Simulation summary

Ba2Ag3US6 (barium silver uranium sulfide) (space group C2/m)
functional: r2SCAN+rVV10 shifted to the HSE06 gap
calculated onset energy in excess of the band gap Eg: 0.11 eV
energy at which direct absorption first reaches 10 per micrometre: 2.45 eV
α_direct at λ = 589 nm: 3.7 per μm
ideal PCE at 0.5 μm absorber thickness (direct transitions only): 20.0 %

Lu2Y2GaN5 (lutetium yttrium gallium nitride) (space group R-3m)
functional: PBEsol
remark: doubtful
average high-frequency dielectric constant: 11.34
isotropically averaged refractive index n(λ → ∞): 3.367

delafossite silver nickelate (space group R-3m)
functional: r2SCAN+U
d(log moment)/d(log volume): 1.11
B: 147 GPa

copper metasilicate (space group Pmma), double counting: following, bands: pbesol, kelvin: 600
functional: PBEsol+DMFT at 600 K
share of the density of states projected onto magnetic ions at the poorer gap edge in dynamical mean-field theory (0 if there is no gap or a wide band sets it): 43 %

copper in an interstitial site at the Si(110)/C49-TiSi2(021) interface, 1.19 x 10^14 cm^-2
functional: r2SCAN
remark: another sort of site lies lower; the contact is strongly strained; an idealized interface; this method failed its lab check
interstitial energy in the silicon interior with respect to the main interface site: 1.94 eV
ΔE (interface interstitial minus main interface site): 0.00 eV
substitutional impurity energy on the Si site in bulk C49-TiSi2, relative to the main interface site: 0.40 eV
interstitial impurity energy in bulk C49-TiSi2 relative to the main interface site: 1.46 eV

Cu2HfTe2S (space group C2/m), Cu vacancy, site 4i at 0.29 0 0.58, in the growth that favours it most
functional: r2SCAN with HSE06 band edges
defect formation energy of the 0 charge state for EF at the valence band edge: 0.23 eV
defect formation energy of the -1 charge state for EF at the valence band edge: 0.25 eV

Sr3Rh3Si2 (strontium rhodium silicide) (space group Pnma)
functional: r2SCAN
4d-projected electron count per Rh site in the occupied bands: 8.7
centroid of the occupied Rh 4d PDOS (EF = 0): -2.21 eV
3p-projected electron count per Si site in the occupied bands: 3.1
centroid of the occupied Si 3p PDOS (EF = 0): -3.00 eV

Hf-Sn-Bi compound Hf6SnBi2 (space group P-62m)
functional: r2SCAN
incompressibility: 116 GPa

Ti-Co-Ni compound TiCoNi2 (space group P4/mmm), +1% biaxial strain parallel to (001)
functional: PBEsol
lattice strain Δd/d0 of the (001) planes: -1.013 %

Li2Na2STe (space group P4mm)
functional: r2SCAN
heat of formation: -1.07 eV atom⁻¹

Ba2Y3Se6 (barium yttrium selenide) (space group C2/m)
functional: r2SCAN+rVV10
real part of the dielectric function at 633 nm: 4.5
imaginary part of the dielectric function at 633 nm: 0.44

Ca2AgAl (space group P4/mmm)
functional: r2SCAN
real part of the dielectric function at 633 nm: -1.7
imaginary part of the dielectric function at 633 nm: 7.8